[r²SCAN+rVV10] Li₃Y₃ZrTe₈ (R3̄m, no. 166): EFG tensor eigenvalue V_zz for Li = 0.012 ×10²¹ V/m², Li-site field-gradient asymmetry parameter = 0.55, magnitude of the Li quadrupole coupling constant = 0.011 MHz, highest Li NQR frequency = 0.006 MHz, EFG tensor eigenvalue V_zz for Y = -0.74 ×10²¹ V/m², Y-site field-gradient asymmetry parameter = 0.20
[r²SCAN] ZrMnNi₆ (P4/mmm, no. 123): ⟨V_Bader⟩(Zr) = 11.9 Å3, ⟨V_Bader⟩(Mn) = 10.3 Å3, ⟨V_Bader⟩(Ni) = 12.4 Å3
[r²SCAN] TaNb2Rh3 (P4/mmm): mean atomic volume = 16 Å^3/atom
[r²SCAN+rVV10] (001)-oriented Ag₂CuTaTe₄ surface (P4̄2m, no. 111), terminated by half a layer of Cu over 2 Te, from the bulk band edges: surface ionization potential (IP) = 4.6 eV